r²SCAN predicts that Au3Ag3In2 (Pmmm) has an electronic density of states near the Fermi level (within about 0.4 eV) of 0.270 states/eV per atom.

r²SCAN gives the Pt_Y defect in rock-salt yttrium mononitride (sublattice concentration 1/16) (remark: doubtful) a total spin moment per cell of 1 μB and a highest spin moment of any atom of 0.568 μB.

HSE predicts that the Ti_i defect in monoclinic bismuth titanate has a (+4/+2) level relative to the valence band maximum of 2.86 eV and a (+4/+2) level's depth below the conduction band minimum of 0.97 eV.

r2SCAN+rVV10 with independent particles and HSE06's gap, where absorption reaches 1 per μm gives orthorhombic Cs2MgGe3Se8 (P212121) (cell and ions relaxed in r2SCAN+rVV10) a computed optical band gap of 2.61 eV. Experimentally, it has a band gap of 2.04 eV (orthorhombic).

GGA-PBEsol predicts that orthorhombic Y4Pt3Ga (Pmm2) (-2% (001) biaxial strain) has a cell volume per atom of 21.4 Å^3/atom.

r²SCAN gives tetragonal Ta2Mn2Ir2GaAl (P-4m2) a cell volume per atom of 14.1 Å^3/atom.

r2SCAN+U predicts that triclinic Ca5Cr3O13 (P1) has an average Bader charge of Ca of 1.62 e, an average Bader charge of Cr of 2.11 e and an average Bader charge of O of -1.11 e.

strained cells' levels (r2SCAN, without spin-orbit coupling) gives tetragonal Li2HgSiTe4 (I-42m) a hole deformation potential of 1.6 eV.